DFT results

Task: estimate the r2SCAN meta-GGA result for wurtzite-stannite Ag2ZnSiS4.
Answer: Frohlich constant for electrons 0.522, electron-polaron binding energy E_b 19 meV, polaron effective mass m*_p (electron) 0.25 mₑ, hole polaron coupling constant (Froehlich alpha) 1.19, hole polaron binding energy 44 meV and hole-polaron mass m_pol 1.4 mₑ

Q: What does r2SCAN meta-GGA give for orthorhombic NaHoGeO4 (Pnma, orthorhombic)?
A: The Frohlich constant for electrons is 2.04, the electron-polaron binding energy E_b is 132 meV, the polaron effective mass m*_p (electron) is 0.64 mₑ, the hole polaron coupling constant (Froehlich alpha) is 6.25 and the average energy of the polar longitudinal-optic modes is 63 meV.

Q: What does r2SCAN meta-GGA give for CaInF3 (R3m)?
A: The Frohlich constant for electrons is 3.10, the electron-polaron binding energy E_b is 136 meV, the polaron effective mass m*_p (electron) is 1.0 mₑ, the hole polaron coupling constant (Froehlich alpha) is 5.98 and the average energy of the polar longitudinal-optic modes is 42 meV.

Task: estimate the r2SCAN+rVV10 and r2SCAN result for orthorhombic Cs2AgNbS4 (Fddd, orthorhombic).
Answer: Frohlich constant for electrons 7.67, hole polaron coupling constant (Froehlich alpha) 4.84, hole polaron binding energy 84 meV and average energy of the polar longitudinal-optic modes 16 meV

Q: What does r2SCAN meta-GGA give for HfSnO4 (I41md)?
A: The Frohlich constant for electrons is 1.50, the electron-polaron binding energy E_b is 112 meV, the polaron effective mass m*_p (electron) is 0.46 mₑ, the hole polaron coupling constant (Froehlich alpha) is 3.39, the hole polaron binding energy is 261 meV and the hole-polaron mass m_pol is 3.8 mₑ.

Q: What does r2SCAN+rVV10 and r2SCAN give for tetragonal BaMgSbF (P4/nmm, tetragonal)?
A: The Frohlich constant for electrons is 1.29, the electron-polaron binding energy E_b is 34 meV, the polaron effective mass m*_p (electron) is 0.45 mₑ and the average energy of the polar longitudinal-optic modes is 26 meV.

Q: What does r2SCAN meta-GGA give for cubic TaMnFeGe (F-43m, cubic)?
A: The Frohlich constant for electrons is 0.221, the electron-polaron binding energy E_b is 9.4 meV, the polaron effective mass m*_p (electron) is 0.38 mₑ, the hole polaron coupling constant (Froehlich alpha) is 0.269, the hole polaron binding energy is 11 meV and the hole-polaron mass m_pol is 0.64 mₑ.

Q: What does r2SCAN meta-GGA give for n = 2 Ruddlesden–Popper Sr3Ti2O7?
A: The Frohlich constant for electrons is 2.48, the electron-polaron binding energy E_b is 200 meV, the polaron effective mass m*_p (electron) is 1.6 mₑ, the hole polaron coupling constant (Froehlich alpha) is 3.66 and the hole polaron binding energy is 306 meV.